Q: What does r2SCAN give for cubic IrInBa₂O₆ in Fm-3m, cubic?
A: The site-averaged Ir spin moment (incl. induced contributions) is 1.98 μ_B.